First-principles data

Tm<sub>2</sub>GdMn<sub>6</sub>Ge<sub>6</sub> (space group #139) by PBE+U -> unit-cell volume 501.9 Å³, number of formula units Z 2, volume per atom 16.73 Å³